## Sr6ScAl(BO3)6 (space group R-3), Mg on Al's site, in the growth that favours it most
r2SCAN with HSE06 band edges results
remark: further charges may be stable
defect formation enthalpy with the Fermi energy at midgap: -0.95 eV

## tetragonal Al<sub>2</sub>AsP (space group P-4m2), silicon at the aluminum position, at the chemical potential limit most favorable to the defect
r2SCAN with HSE06 band edges results
defect formation enthalpy with the Fermi energy at midgap: 0.06 eV